DFT results

Task: estimate the r²SCAN+rVV10 result for WMo₂Se₂S₄ [P6̄m2, hexagonal].
Answer: nearest neighbours (Mo–S) 2.41 Å and nearest neighbours (W–Se) 2.51 Å

Task: estimate the r²SCAN result for NiRh₂Zn₈ [Immm, orthorhombic].
Answer: plasma frequency 5.00 eV, rms Fermi velocity 6.52 ×10⁵ m/s, resistivity times mean free path 13.5 ×10⁻¹⁶ Ω m², lowest plasma frequency 3.55 eV, highest plasma frequency 6.13 eV and resistivity times mean free path along best axis 9.50 ×10⁻¹⁶ Ω m²

Task: estimate the r²SCAN result for CoIr₃ [Pm3̄m, cubic].
Answer: nearest neighbours (Co–Ir) 2.68 Å

Task: estimate the r²SCAN+SOC result for CrRu₂Zn [P4/mmm, tetragonal].
Answer: orbital moments (spins along c, Cr) 0.015 μB and orbital moments (spins along a, Cr) 0.004 μB

Task: estimate the GGA-PBEsol result for a (11-20) film of KIrF₆ (around 8 Å in thickness, indices relative to the ordered structure's axes).
Answer: lattice constant a 5.032 Å, lattice constant b 6.601 Å, mean distance to the nearest neighbour 2.001 Å and height between the outermost atoms 6.602 Å

Q: What does r²SCAN give for BaCu₃In₃ [Pmmn, orthorhombic]?
A: The states at the Fermi level per eV per atom of its element (Ba 5d) is 0.46, the states at the Fermi level per eV per atom of its element (Cu 3d) is 0.085, the states at the Fermi level per eV per atom of its element (In 5s) is 0.057 and the states at the Fermi level per eV per atom of its element (In 5p) is 0.42.

Q: What does r²SCAN give for ordered Ta₀.₅Nb₀.₅O₂ [Cmmm, orthorhombic]?
A: The nearest neighbours (Ta–O) is 1.99 Å and the nearest neighbours (Nb–O) is 2.03 Å.

Task: estimate the rSCAN result for Ba₃GeS₄ [P4/mmm, tetragonal].
Answer: calculated band gap 1.5 eV

Q: What does r²SCAN+rVV10 give for BaLa4Cu4FeO13 [P4/m]?
A: The energy of formation is -2.5 eV/atom.

Task: estimate the r²SCAN+rVV10 result for polar orthorhombic ZrO₂(110) covered by Hf₅Te₄(100), lattice match 2.
Answer: shortest distance across 2.01 Å and interface dipole 0.561 eV

Task: estimate the r²SCAN shifted to the HSE06 gap+SOC result for Na4BiH [C2/m].
Answer: refractive index at long wavelengths 2.87, electronic permittivity 8.22, refractive index at 589 nm 2.87, birefringence at long wavelengths 0.154, birefringence at 589 nm 0.036 and onset of direct absorption at 1 per μm 1.10 eV

Q: What does r²SCAN give for Tl₃MnCr₃Se₈ [R3̄m, rhombohedral]?
A: The field gradient Vzz (Cr) is 1.03 ×10²¹ V/m², the field gradient's asymmetry (Cr) is 0.21, the quadrupole coupling size (Cr) is 3.72 MHz and the highest NQR line (Cr) is 1.87 MHz.

Q: What does r²SCAN+rVV10 give for TiS2 [P63/mmc]?
A: The bulk modulus is 24 GPa.
In experiments on TiS2 (P-3m1), the bulk modulus is 45.9 GPa.

Q: What does r²SCAN give for MgZrO₃ [R3c, rhombohedral]?
A: The work of adhesion to Ru(0001) by r2SCAN is 1.14 J/m².

Q: What does r²SCAN give for Zr₅Sn₃P [P6₃/mcm, hexagonal]?
A: The calculated band gap with spin-orbit coupling is 0.00 eV.

Q: What does HSE give for TlHSeO3 [P-1]?
A: The calculated least direct gap is 4.53 eV, the calculated band gap with spin-orbit coupling is 4.02 eV and the calculated least direct gap with spin-orbit coupling is 4.36 eV.